Simulation summary

MgSn(BO<sub>3</sub>)<sub>2</sub> in #148 | DFT-r2SCAN | net magnetic moment per f.u. 0.00 μB
MnGa<sub>4</sub> in #229 | DFT-PBEsol (remark: not the ground state) | magnetic moment 0.53 μB/formula unit
Ti<sub>5</sub>CoSb<sub>2</sub> in #140 | DFT-r2SCAN | magnetic moment per formula unit 2.74 μB
Tl<sub>4</sub>BaI<sub>6</sub> in #139 | r2SCAN+rVV10 | magnetic moment 0.00 μB/formula unit
SbFeO<sub>2</sub>F<sub>2</sub> in #15 | DFT-PBEsol | total spin moment 0.00 μB per formula unit
EuBi<sub>11</sub>O<sub>11</sub>(SO<sub>3</sub>)<sub>6</sub>F in #1 | HSEsol (remark: the magnetic order is undecided) | total spin moment per formula unit 7.00 μB
Si<sub>3</sub>As<sub>4</sub>O<sub>12</sub> in #5 | r2SCAN+rVV10 | magnetic moment 0.00 μB/formula unit
LaLuSc<sub>2</sub>O<sub>6</sub> in #26 | DFT-r2SCAN | total spin moment 0.00 μB/formula unit
MgNb2O6 in P42/mnm | DFT-r2SCAN | net moment 0.00 μB/formula unit
MnCoGe in #194 | v2-sregTM | net moment 3.17 μB/formula unit
CuFeO<sub>2</sub> in #92 | DFT-HSE06 | total magnetic moment 0.00 μB per formula unit
IrV<sub>2</sub>RuO<sub>6</sub> in #146 | DFT (LDA) (remark: another spin order may be lower) | net moment per formula unit 3.00 μB
BiNbO4 in Pnc2 | r2SCAN+U | total magnetic moment per formula unit 0.00 μB
Sr<sub>6</sub>MgRu<sub>2</sub>O<sub>12</sub> in #12 | DFT-r2SCAN | net magnetic moment per f.u. 0.00 μB
Mg<sub>2</sub>LaCo<sub>9</sub> in #166 | DFT-PBEsol (remark: doubtful) | net moment per formula unit 12.38 μB
LaGdH2I4 in C2/m | rVV10 (remark: another spin order may be lower) | total spin moment per formula unit 7.00 μB
Ru<sub>3</sub>HgC in #221 | DFT-PBE (remark: doubtful; another spin order may be lower) | magnetic moment 0.84 μB/formula unit
Ag3RuCl6 in R-3 | r2SCAN+rVV10 | total spin moment 0.00 μB/formula unit
Ta<sub>3</sub>Mn<sub>3</sub>C in #227 | DFT-PBEsol | total magnetic moment 2.64 μB per formula unit
Cs<sub>5</sub>Bi<sub>3</sub>Br<sub>10</sub>F<sub>4</sub> in #225 | HSEsol | M<sub>tot</sub> 0.00 μB per formula unit
Cr<sub>4</sub>AgZnTe<sub>4</sub>Se<sub>4</sub> in #44 | MS0 (remark: another spin order may be lower) | total magnetic moment per formula unit 11.49 μB
K2Zn2Al7P9 in Imm2 | r2SCAN+rVV10 | net magnetic moment 0.00 μB per formula unit
Hf3As4P2S6 in C2/m | r2SCAN+rVV10 | magnetic moment 0.00 μB per formula unit
Li<sub>6</sub>VBr<sub>2</sub>Cl<sub>6</sub> in #225 | DFT-PBEsol (remark: another spin order may be lower) | total spin moment per formula unit 3.0 μB
Pt2Cu5Ge in Pbam | DFT-r2SCAN | magnetic moment per formula unit 0.00 μB
SrMg<sub>2</sub>FeH<sub>8</sub> in #164 | DFT-r2SCAN | magnetic moment 0.00 μB/formula unit
WReTe4 in P-6m2 | rev-vdW-DF2 | magnetic moment per formula unit 0.34 μB
Cu<sub>4</sub>TiS<sub>4</sub> in #121 | r2SCAN+D4 | magnetic moment per formula unit 0.00 μB
LaGdCuO<sub>4</sub> in #63 | DFT-HSE06 (remark: other calculations of this phase find no net moment) | net moment per formula unit 7.0 μB
CoPdAu2In in P3m1 | DFT (LDA) (remark: not the ground state) | magnetic moment 1.87 μB/formula unit
Fe<sub>2</sub>PtPdNi<sub>4</sub> in #47 | DFT-PBEsol (remark: another spin order may be lower) | total magnetic moment 9.17 μB per formula unit
WP2 in Cmc21 | r2SCANh | total magnetic moment per formula unit 0.00 μB